r2SCAN+rVV10, from the optical spectrum predicts that Sn4SbTe7 [P-3m1] has a plasma frequency of the Drude term of 2.57 eV. r2SCAN, from the optical spectrum predicts that AgAl2O4Pd [R-3m] has a plasma frequency of the Drude term of 2.78 eV.